Task: estimate the PET-MAD-S 1.6 (machine-learned potential) result for orthorhombic AgCuAl₂Se₄ [Amm2, no. 38].
Answer: unit cell volume (16 atoms) 368.9 Å³ and volume per atom 23.06 Å³

Task: estimate the r2SCAN+rVV10 result for tetragonal TlPb₂F₅ [I4/mmm, no. 139].
Answer: unit-cell volume (Z = 2) 281.1 Å³